First-principles data

In4AlBi3Sb2 in C2 by DFT-LDA (remark: doubtful: it includes the strain energy of another functional's geometry) -> excess enthalpy over a mechanical mixture of I-4 In4AlSb5 and I-4 In4AlBi5 1.952 meV per atom